Calculated properties

Formula & Space group & Theory & Heat capacity at constant volume (50 K) [J/(mol K)] & Heat capacity at constant volume (100 K) [J/(mol K)] & Heat capacity at constant volume (200 K) [J/(mol K)] & Heat capacity at constant volume (298 K) [J/(mol K)] & Heat capacity at constant volume (600 K) [J/(mol K)] & Heat capacity at constant volume (1000 K) [J/(mol K)] \\
\hline
LaGaTe2 & P21/m & r²SCAN+rVV10 & 54.4 & 83.2 & 95.2 & 97.6 & 99.2 & 99.6 \\
BaZnTe2O7 & Ama2 & r²SCAN & 44 & 100 & 174 & 213 & 255 & 267 \\
Ag3CrSe4 & P-43m & r²SCAN+rVV10 & 86.4 & 144.0 & 180.8 & 190.4 & 197.6 & 198.4 \\
BiGaCr2S6 & P21/m & r²SCAN & 47 & 118 & 197 & 223 & 242 & 247 \\